| compound | symmetry | functional | result |
|---|---|---|---|
| Sr<sub>2</sub>Rh<sub>3</sub>PdGe<sub>4</sub> | P-4m2, #115 | r²SCAN | distance between the nearest rhodium and germanium atoms 2.51 Å; distance between the nearest palladium and germanium atoms 2.52 Å; distance between the nearest strontium and germanium atoms 3.30 Å |
| In<sub>5</sub>SnSb<sub>3</sub>Te | P1, #1 | HSE06 + SOC | n<sub>i</sub> at 300 K 6.9e+16 per cm³; n<sub>i</sub> at 600 K 6.2e+17 per cm³; n<sub>i</sub> at 900 K 2e+18 per cm³ |